Computed values

DFT-r2SCAN predicts that Sc3Rh2Pd [#123] has a permittivity at 633 nm (ε1) of -4.5 and a permittivity at 633 nm (ε2) of 9.6.